formula	symmetry	method	result
NbPdPt2	Pmmn	r2SCAN	elastic constant C<sub>44</sub> 100 GPa; elastic constant C<sub>55</sub> 73.0 GPa; elastic constant C<sub>66</sub> 57.9 GPa
tetragonal ZrFe<sub>4</sub>As<sub>2</sub>	P4<sub>2</sub>/mnm	r2SCAN	electric field gradient (EFG) V<sub>zz</sub> at zirconium nuclei -1.18 ×10²¹ V/m²; EFG asymmetry (Zr) 0.92; magnitude of the Zr quadrupole coupling constant 5.01 MHz; highest ν<sub>NQR</sub>(Zr) 1.34 MHz; electric field gradient (EFG) V<sub>zz</sub> at iron nuclei 2.57 ×10²¹ V/m²; EFG asymmetry (Fe) 0.76